DFT results

[HSE] Cs3F9Hg2K [P-3m1]: largest sphere-integrated Hg moment magnitude = 0.17 μB, largest sphere-integrated F moment magnitude = 0.12 μB